Calculated properties

r²SCAN predicts that the 119Sn Mössbauer parameters of SnScCuS3 [Pnma] has a Sn isomer shift relative to CaSnO3 or SnO2 of 3.50 mm/s, a Sn Mössbauer ΔEQ of 1.18 mm/s, an electric field gradient Vzz at Sn of -12.8 ×10²¹ V/m² and a η of the EFG at Sn of 0.86.

r²SCAN+rVV10 predicts that the 119Sn Mössbauer spectrum of SrSnS3 [R-3] has a Sn isomer shift relative to CaSnO3 or SnO2 of 1.06 mm/s, a Sn Mössbauer ΔEQ of 0.05 mm/s, an electric field gradient Vzz at Sn of -0.55 ×10²¹ V/m² and a η of the EFG at Sn of 0.00.

r²SCAN predicts that the 119Sn Mössbauer parameters of SnAl2AgBa [I4mm] has a Sn isomer shift relative to CaSnO3 or SnO2 of 1.96 mm/s, a Sn Mössbauer ΔEQ of 0.26 mm/s, an electric field gradient Vzz at Sn of -3.19 ×10²¹ V/m² and a η of the EFG at Sn of 0.00.

r²SCAN gives the 119Sn Mössbauer spectrum of Ca2Ni4SnSi [P-3m1] a Sn isomer shift relative to CaSnO3 or SnO2 of 1.56 mm/s, a Sn Mössbauer ΔEQ of -2.02 mm/s, an electric field gradient Vzz at Sn of 24.3 ×10²¹ V/m² and a η of the EFG at Sn of 0.00.

r²SCAN gives the 119Sn Mössbauer parameters of K3SnHF8 [C2/c] a Sn isomer shift relative to CaSnO3 or SnO2 of -0.26 mm/s, a Sn Mössbauer ΔEQ of -0.18 mm/s, an electric field gradient Vzz at Sn of 2.09 ×10²¹ V/m² and a η of the EFG at Sn of 0.54.

r²SCAN+rVV10 predicts that the 119Sn Mössbauer parameters of SnLa2Sb [Cmcm] has a Sn isomer shift relative to CaSnO3 or SnO2 of 2.00 mm/s, a Sn Mössbauer ΔEQ of 1.57 mm/s, an electric field gradient Vzz at Sn of -19.0 ×10²¹ V/m² and a η of the EFG at Sn of 0.04.